1. Mg2Zn3Ga2 (space group C2/m): DFT (r2SCAN) incompressibility 64 GPa
2. CdI2-type titanium dichloride: r²SCAN+U+rVV10 conduction-band effective mass 6.10 m₀